Q: What does r2SCAN give for tetragonal HgBe3Te4(102) surface (I-42m, #121)?
A: The surface energy is 0.31 J/m².

Q: What does r2SCAN give for trigonal Rb3LaSb2O8 (P-3m1, #164)?
A: The hole mass (in the ab plane) is 11 m_e and the hole mass (along c) is 13 m_e.

Task: estimate the r2SCAN+D3(BJ) result for orthorhombic RbSc2Cl7 (Cmmm, #65) (biaxially strained by +3% in the (001) plane, cell otherwise fixed).
Answer: energy relative to the unstrained cell 14.68 meV/atom and mean in-plane stress, positive in tension 2.787 GPa

Q: What does PBEsol give for substitutional tantalum on the calcium site in tetragonal Ca6YSe8 (I4/mmm, #139) (substituted fraction x = 1/12)?
A: The density of states within about 0.4 eV of the Fermi level is 0.236 states/eV per atom.

Q: What does r2SCAN give for hexagonal Sc3Pt2Zn3 (P-62m, #189)?
A: The electrons per atom (filled shells, Sc 3d) is 2.0, the band centre from the Fermi level (filled shells, Sc 3d) is -2.42 eV, the electrons per atom (filled shells, Pt 5d) is 9.1, the band centre from the Fermi level (filled shells, Pt 5d) is -3.93 eV, the electrons per atom (filled shells, Zn 3d) is 10 and the band centre from the Fermi level (filled shells, Zn 3d) is -7.34 eV.

Task: estimate the r2SCAN result for pekovite (SrSi2B2O8).
Answer: energy above hull 0.0 meV/atom, cohesive energy 6.56 eV/atom and density 3.37 g/cm³

Task: estimate the r2SCAN+rVV10 result for IrO2(100) on a Li2Te(110) substrate, fit 2 (remark: this method failed a lab check: work of separation).
Answer: work of separation 1.77 J/m²

Task: estimate the r2SCAN+rVV10 result for TiRe(110) on an AgInSe2(110) substrate.
Answer: shortest distance across 2.46 Å and interface dipole 0.32 eV

Task: estimate the r2SCAN result for orthorhombic CuAg2Ga8 (Immm, #71).
Answer: elastic constant (C44) 13.0 GPa, elastic constant (C55) 24.4 GPa and elastic constant (C66) 12.9 GPa

Q: What does r2SCAN+rVV10 give for C19H18N2O (Cc)?
A: The formation energy is -0.07 eV per atom.

Q: What does r2SCAN give for trigonal Fr2TcF6 (P-3m1, #164)?
A: The rms displacement at 298 K (Fr, c) is 0.155 Å, the rms displacement at 298 K (Fr, perpendicular to c) is 0.138 Å, the rms displacement at 298 K (Tc, c) is 0.132 Å, the rms displacement at 298 K (Tc, perpendicular to c) is 0.116 Å, the rms displacement at 298 K (F, c) is 0.172 Å and the rms displacement at 298 K (F, perpendicular to c) is 0.157 Å.

Task: estimate the r2SCAN+rVV10 result for tetragonal La3YBi2 (P-4m2, #115).
Answer: resistivity times mean free path along worst axis 62.9 ×10⁻¹⁶ Ω m² and spin polarisation of current 7 %

Task: estimate the r2SCAN result for tetragonal ScCrPd6 (P4/mmm, #123).
Answer: field gradient Vzz (Sc) -0.14 ×10²¹ V/m², field gradient's asymmetry (Sc) 0.00, quadrupole coupling size (Sc) 0.728 MHz, highest NQR line (Sc) 0.156 MHz, field gradient Vzz (Cr) -0.82 ×10²¹ V/m² and field gradient's asymmetry (Cr) 0.00

Task: estimate the r2SCAN+rVV10 shifted to the HSE06 gap result for orthorhombic TlAgPaTe3 (Cmcm, #63).
Answer: refractive index at 589 nm (along a) 3.33, refractive index at 589 nm (along b) 3.12 and refractive index at 589 nm (along c) 3.28

Q: What does r2SCAN+rVV10 give for melt-quenched amorphous (HfO2)0.63(ZrO2)0.37 (remark: a learned potential made the glass)?
A: The density is 7.975 g/cm³, the Young's modulus is 153.667 GPa, the mean coordination of the cations is 6.415, the mean bond length is 2.117 Å and the formation energy is -3.704 eV/atom.

Task: estimate the r2SCAN+rVV10 result for wurtzite LiI.
Answer: vibrational free energy (50 K) 29 meV/atom, vibrational free energy (100 K) 22 meV/atom, vibrational free energy (200 K) -5 meV/atom, vibrational free energy (298 K) -41 meV/atom, vibrational free energy (600 K) -196 meV/atom and vibrational free energy (1000 K) -461 meV/atom